- Pb2ZrSnO6 in R3m, No. 160: DFT (PBE) volume of the unit cell (hexagonal axes, Z = 3) 440.5 Å³
- PdCd in Pnma, No. 62: HSE06 hybrid DFT volume of the unit cell 137.8 Å³, number of formula units Z 4